compound & space group & theory & volume per atom [Å³ per atom] \\
\hline
NbVC & I4̄2d, #122 & hybrid DFT (HSE06) & 12.4 \\
Ca₂CuSi & P2₁/m, #11 & DFT (r2SCAN) & 24.2 \\
ScPd₂Au & P4/mmm, #123 & DFT (r2SCAN) & 16.2 \\
Sc₈In₂AlGa & Imm2, #44 & MS-PBEl & 22.4 \\
Li4Dy3ScSe8 & R-3m & DFT (r2SCAN) & 22.5 \\
CsKBr₂ & R3̄m, #166 & DFT (r2SCAN) & 42.1 \\
GeSb₃Se₆ & R3, #146 & r2SCAN+rVV10 & 30.0 \\
Bi₃AlSe₆ & R3m, #160 & rVV10 & 28.0 \\